Computed values

BPI3Br3 in Pnma, No. 62 by r2SCAN+rVV10 => closest B–Br contact distance 1.99 angstrom, closest B–P contact distance 2.01 angstrom, closest P–I contact distance 2.41 angstrom
CrTiNbO6 in P42nm by r2SCAN+U => closest Ti–O contact distance 1.94 angstrom, closest Nb–O contact distance 1.97 angstrom, closest Cr–O contact distance 1.98 angstrom
Ra2UPuO6 in Fm-3m, No. 225 by r2SCAN+U => closest U–O contact distance 2.16 angstrom, closest Pu–O contact distance 2.32 angstrom, closest Ra–O contact distance 3.17 angstrom
TlS2Cl4 in P1 by r2SCAN+rVV10 => S–S nearest-neighbor distance 1.92 angstrom, closest S–Cl contact distance 2.06 angstrom, closest Tl–Cl contact distance 2.45 angstrom
Sc7Rh3 in P6_3mc, No. 186 by DFT-r2SCAN => closest Sc–Rh contact distance 2.64 angstrom
BaMgGa in P4/nmm, No. 129 by DFT-r2SCAN => closest Mg–Ga contact distance 2.87 angstrom, closest Ba–Ga contact distance 3.56 angstrom
Y5PdZn4 in P4/mmm, No. 123 by DFT-r2SCAN => closest Y–Pd contact distance 3.04 angstrom, closest Y–Zn contact distance 3.06 angstrom
CaCo4B in P6/mmm, No. 191 by DFT-r2SCAN => closest Co–B contact distance 2.05 angstrom, Co–Co nearest-neighbor distance 2.42 angstrom, closest Ca–Co contact distance 2.92 angstrom
Zr6MoRh5 in Cmmm, No. 65 by DFT-r2SCAN => closest Zr–Mo contact distance 2.84 angstrom, closest Zr–Rh contact distance 2.84 angstrom
K4SnSiSe6 in P1, No. 1 by r2SCAN+rVV10 => closest Si–Se contact distance 2.23 angstrom, closest Sn–Se contact distance 2.46 angstrom, closest K–Se contact distance 3.23 angstrom
LaScNi2As2 in P-3m1, No. 164 by DFT-r2SCAN => closest Ni–As contact distance 2.36 angstrom, closest Sc–Ni contact distance 2.80 angstrom, closest La–As contact distance 3.13 angstrom
NaCuPd2F8 in C2/m, No. 12 by r2SCAN+U => closest Cu–F contact distance 1.91 angstrom, closest Pd–F contact distance 1.95 angstrom, closest Na–F contact distance 2.18 angstrom
NbVO4 in P2_1/c, No. 14 by r2SCAN+U => closest Nb–O contact distance 1.89 angstrom, closest V–O contact distance 1.97 angstrom
BaSrMo2O8 in I-4m2 by DFT-r2SCAN => closest Mo–O contact distance 1.77 angstrom, closest Sr–O contact distance 2.61 angstrom, closest Ba–O contact distance 2.64 angstrom
RhIr in R-3m, No. 166 by DFT-r2SCAN => closest Rh–Ir contact distance 2.70 angstrom
BiZnF6 in P-31c, No. 163 by DFT-r2SCAN => closest Zn–F contact distance 2.00 angstrom, closest Bi–F contact distance 2.15 angstrom